First-principles data

Calculations on the (101̄4) facet of beta-molybdenum diboride (R3̄m) with the study of adsorption in HSE06+D4 (starting from r²SCAN's structures) yield a HSE06+D4 adsorption energy of oxygen of -0.94 eV.